Computed values

formula  symmetry  case  method  formation energy with Fermi level at valence band top (charge 0) [eV]  formation energy with Fermi level at valence band top (charge -1) [eV]  formation energy with Fermi level at valence band top (charge -2) [eV]
CdIn4As4S  R3m  Co on In's site, site 3a at 0 0 0.2, in the growth that favours it most  r²SCAN+rVV10 with HSE06 band edges  1.52  1.66  3.03